Computed values

r²SCAN+rVV10 gives F₁₂Sb₂Sr (No. 2) a rms displacement at 298 K (F, a) of 0.134 Å, a rms displacement at 298 K (F, b) of 0.133 Å and a rms displacement at 298 K (F, c) of 0.136 Å.
hybrid DFT (HSE06) gives Co₃O₁₂P₃Sr (No. 74) a calculated band gap of 1.5 eV.
HISS predicts that neutral hafnium on the titanium site (Hf_{Ti}) (14-fold site) in hafnium titanium nitride HfTi₄N (No. 2) (supercell of 36 atoms) has a density of states within about 0.4 eV of the Fermi level of 0.451 states/eV per atom.
hybrid DFT (HSE06) gives the lutetium rubidium oxide LuRbO₂ (No. 166) (in the unit cell of LuAuO₂) a calculated band gap of 1.4 eV.
r²SCAN+rVV10 predicts that the barium calcium uranium sulfide Ba₂CaUS₆ (No. 14) has a mean Bader charge (Ba) of 1.53 e, a mean Bader charge (Ca) of 1.50 e, a mean Bader charge (U) of 2.20 e and a mean Bader charge (S) of -1.13 e.
r²SCANh+SOC gives the gallium aluminum telluride GaAlTe₃ (No. 9) a volume of 32 Å³ per atom.
hybrid DFT (HSE06) predicts that the lutetium gold oxide LuAuO₂ (No. 166) (remark: with spin-orbit coupling) has an energy above competing phases of 47 meV/atom.
r²SCAN+U predicts that the sodium nickel palladium fluoride Na₂NiPdF₈ (No. 65) has a volume of 13 Å³ per atom.
DFT (r2SCAN) gives ScHf2Ti3 (P-62m) a states at the Fermi level per eV per atom of its element (Sc 3d) of 0.45, a states at the Fermi level per eV per atom of its element (Hf 5d) of 0.55 and a states at the Fermi level per eV per atom of its element (Ti 3d) of 0.71.
strained cells' levels (r²SCAN, without spin-orbit coupling) gives the sodium aluminum phosphide Na₃AlP₂ (No. 72) a holes' deformation potential of 1.4 eV.
r²SCAN+SOC gives ordered Cs₂Sr₂As₀.₅P₀.₅Bi (No. 107) a formation energy of -0.9 eV per atom.
DFT (r2SCAN) predicts that GaY on amorphous ZrO2 (remark: a learned potential made the glass; this method failed a lab check: effective work function on HfO₂) has an effective work function of 3.62 eV.
HSE06 + spin-orbit coupling gives the Al₀.₃₇₅Ga₀.₆₂₅Sb/InAs heterojunction, (001) orientation, at the in-plane lattice constant of GaSb an electron barrier from the first layer into the second of -1.217 eV, a hole barrier from the first layer into the second of 0.421 eV, a calculated first layer's gap of 1.058 eV and a calculated second layer's gap of 0.263 eV.
RPA@r²SCAN predicts that intermetallic CuSn₂ (No. 225) has a formation energy of 0.0 eV per atom.
DFT (r2SCAN) predicts that intermetallic LaRhAl₂ (No. 63) has a states at the Fermi level of 0.52 per eV per atom.
DFT (r2SCAN) predicts that the silver gold fluoride AgAuF₆ (No. 149) has a powder d of 277 pm/V, a largest d with pump and harmonic polarised alike of 401 pm/V and a Miller ratio of 0.462 pm/V.
DFT (r2SCAN) gives intermetallic Sr₃PdAg (No. 14) a field gradient Vzz (Pd) of -6.25 ×10²¹ V/m², a field gradient's asymmetry (Pd) of 0.07, a quadrupole coupling size (Pd) of 99.7 MHz, a highest NQR line (Pd) of 29.9 MHz, a field gradient Vzz (Ag) of 5.60 ×10²¹ V/m² and a field gradient's asymmetry (Ag) of 0.85.
DFT (r2SCAN) predicts that the strontium magnesium tungsten nitride SrMg₂WN₄ (No. 31) has an energy above hull of 23 meV/atom, a cohesive energy of 5.13 eV/atom, a density of 5.31 g/cm³ and a formation energy with spin-orbit coupling of -1.083 eV/atom.
hybrid DFT (HSE06) gives B on Si's site next to a vacancy of Si in diamond cubic Si (Fd-3m) (remark: another spin is within 0.1 eV) a net spin moment (charge -1) of 2 μB.
DFT (r2SCAN) predicts that FGdS (No. 129) has a mean spins with what they induce (Gd) of 7 μB.
hybrid DFT (HSE06) predicts that intermetallic BaSrHgSn (No. 38) has a calculated band gap of 0.0 eV.
r²SCAN+rVV10 gives a cubic TmAu(100)/cubic Mo(100) junction a work of separation of 3.45 J/m², a shortest distance across of 2.85 Å and a contact potential of -0.28 eV.
r²SCAN+D4 gives AgBa₂O₆Sb (No. 87) (remark: doubtful) a hole mass (harmonic mean over directions) of 2.024 m_e.
HSE06 + spin-orbit coupling predicts that conduction electrons in lanthanum tin fluoride LaSnF₇ (No. 14) has a Seebeck coefficient at 900 K (doping 1e+18 per cm³) of -612 μV/K, a Seebeck coefficient at 900 K (doping 1e+19 per cm³) of -414 μV/K, a Seebeck coefficient at 900 K (doping 1e+20 per cm³) of -222 μV/K and a Seebeck coefficient at 900 K (doping 1e+21 per cm³) of -50 μV/K.